With revPBE, we obtain for ScGeSbTe4 (Cmme) a unit-cell volume of 903.6 Å³ and a number of formula units Z of 4.
Calculations on Ta2WMo (P4/mmm) with EAM (force field) yield a volume of the conventional unit cell (4 atoms) of 66.96 Å³.